Within r2SCAN+rVV10, Os2OBr8 (C2/m) is found to have a nearest neighbours (Os–O) of 1.82 Å and a nearest neighbours (Os–Br) of 2.41 Å. the (01-12) Cr2(CN2)3 surface (R-3c, no. 167) (outermost layer N, subsurface C) was studied in r²SCAN, where its outer atoms move out from slab middle (N) equals -0.15 Å. Within HSE, LaCdPb (P63mc) (remark: doubtful) is found to have a lowest optical phonon at the zone centre (negative if imaginary) of -35.55 cm⁻¹. Li6S2Se (I4/mmm) (+1.5% biaxial strain in the (001) plane, other dimensions held) was studied in GGA-PBEsol, where its static dielectric constant equals 8. Ta3V3N10 (Amm2) was studied in HSE, where its calculated smallest direct gap equals 1.365 eV. β-MoB (Cmcm, no. 63) was studied in r²SCAN, where its mean Bader basin volume (Mo) equals 12.6 Å³ and its mean Bader basin volume (B) equals 8.1 Å³. amorphous Si62Ca23B15 oxide was studied in r2SCAN+rVV10 (remark: a learned potential made the glass), where its mean Born charge (B) equals 2.17 e, its mean Born charge (Ca) equals 2.34 e, its mean Born charge (O) equals -1.66 e and its mean Born charge (Si) equals 3.17 e. the (011) TiSn2 surface (Fddd, no. 70) was studied in r²SCAN, where its surface energy equals 0.8 J/m2. Within r²SCAN, TaRhGe (F-43m) is found to have an electronic permittivity of 17.6, an ionic permittivity of 7.43, a refractive index of 4.19, a birefringence of 0.000, a reflectance below the gap of 0.378 and an electronic polarisability of 10.6 Å³ per formula unit. Within r²SCAN, the 121Sb Mössbauer spectrum of Sc3Ag3Sb4 (I-43d, no. 220) is found to have an isomer shift against InSb (Sb) of 0.29 mm/s, a quadrupole coupling (Sb) of 6.03 mm/s, a field gradient Vzz (Sb) of -13.7 ×10²¹ V/m² and a field gradient's asymmetry (Sb) of 0.00. Sc2InS (R-3m) was studied in HSE, where its lowest optical phonon at the zone centre (negative if imaginary) equals 104.5 cm⁻¹. Within r²SCAN, Pd6Zn5Sb (Cmmm) is found to have a resistivity times mean free path along worst axis of 16.1 ×10⁻¹⁶ Ω m². Within r²SCAN, YMnInS3 (Cmcm) (remark: elastically unstable) is found to have a density of 3.97 g/cm³. Within r2SCAN+rVV10 with HSE06 band edges, Al vacancy in AgAlSiSe4 (I-4) (in the growth that favours it most) (remark: further charges may be stable) is found to have a formation energy with Fermi level at valence band top (charge -3) of 5.99 eV. Experimentally, CuWO4 (P-1) has a formation enthalpy of -1.9088 eV/atom (298 K). Within GGA-PBEsol, monoclinic wolframite-type CuWO4 (remark: not the ground state) is found to have a formation energy of -1.6 eV/atom. Within r²SCAN, AuZnGaSe3 (Cm, no. 8) is found to have a density of 6.580 g/cm³, a mean distance to the nearest neighbour of 2.438 Å, a lattice constant a of 13.47 Å, a lattice constant b of 4.024 Å, a lattice constant c of 5.870 Å and a β of the conventional cell of 115.5 °.